Formula  Functional  Remark  Vibrational contribution to the entropy at 300 K [k_B per atom]  Vibrational zero-point energy [meV/atom]
a-Zr₀.₈₇Sc₀.₁₃O₀.₇₉₃N₀.₇₆₂  r²SCAN+rVV10  a learned potential made the glass  2.27  68.4
a-(SiO₂)₀.₆₆₃(GeO₂)₀.₂₈₄(Na₂O)₀.₀₅₃  r²SCAN+rVV10  a learned potential made the glass  1.94  94.4
a-(In₂O₃)₀.₃₉₄(Ga₂O₃)₀.₁₈₁(SnO₂)₀.₂₈₃(ZnO)₀.₁₄₂  r²SCAN+rVV10  a learned potential made the glass  2.56  64.1
a-Si₇₃H₂₇ (2.068 g/cm3)  r²SCAN+rVV10  a learned potential made the glass  2.04  99.1
a-Hf₀.₆₈Si₀.₃₂O₁.₄₀₅N₀.₃₉₆  r²SCAN+rVV10  a learned potential made the glass  2.19  79.9
a-Si₃₀Te₇₀ (at.%)  r²SCAN+rVV10  a learned potential made the glass  5.08  29.6
a-(HfO₂)₀.₆₇₄(La₂O₃)₀.₁₆₃(SiO₂)₀.₀₉₃(BaO)₀.₀₇  r²SCAN+rVV10  a learned potential made the glass  2.67  64.2
a-N₄₀Si₃₀B₁₅H₁₅ (2.541 g/cm3)  r²SCAN+rVV10  a learned potential made the glass  1.109  134
a-Ge₄₈Te₃₇S₁₅  r²SCAN+rVV10  a learned potential made the glass  5.06  24.9
a-(Ta₂O₅)₀.₅₃₂(Bi₂O₃)₀.₂₂₉(ZnO)₀.₁₆₅(Al₂O₃)₀.₀₇₃  r²SCAN+rVV10  a learned potential made the glass  2.65  67.3
amorphous Ge47Se31Te22  r²SCAN+rVV10  a learned potential made the glass  5.11  24.0
a-(SiO₂)₀.₈₀₂(La₂O₃)₀.₁₂(Al₂O₃)₀.₀₇₈  r²SCAN+rVV10  a learned potential made the glass  1.97  93.4